DFT results

Compound, Space group, Method, Result
Ca₂BN₂Cl, R3̄m, DFT-r2SCAN, total magnetization per formula unit 0.00 Bohr magnetons
Na₃PtMnO₄, Cmcm, PBE+U, total magnetic moment per formula unit 0.00 μB